Calculated properties

DFT (r2SCAN) gives Y3AlC (Pm-3m) a −ε1/ε2 at 633 nm of 0.00, a reflectance R at λ = 633 nm of 43 %, a visible light transmission (VLT) at 10 nm film thickness of 24 % and a reflectivity difference ΔR between polarisations at λ = 633 nm of 0 points. DFT (r2SCAN) predicts that antiperovskite Sc3AlC has a −ε1/ε2 at 633 nm of 0.00, a reflectance R at λ = 633 nm of 40 % and a reflectivity difference ΔR between polarisations at λ = 633 nm of 0 points.